Simulation summary

rhombohedral Bi2Te3(0001)/rhombohedral Ga2O3(0001) stack
functional: r2SCAN+rVV10
work of separation: 0.404 J/m²
shortest distance across: 2.77 Å
interface dipole: -0.651 eV

TiAu3Zn2 in P4/mmm, (110) surface, 10.8 Å film
functional: WC
net magnetic moment: 0.18 μB/atom